DFT results

Compound & Symmetry & Method & Result \\
\hline
BZBP & Pmn2$_1$ & r²SCAN & rms vibrational amplitude of O in the a direction at 298 K 0.088 Å; √⟨u_b²⟩ of O at 298 K 0.095 Å; u$_{rms}$,∥c(O, 298 K) 0.097 Å \\
Pt$_2$Tc & Immm & r²SCAN & modulus of rigidity (G) 147 GPa; Young modulus 377 GPa \\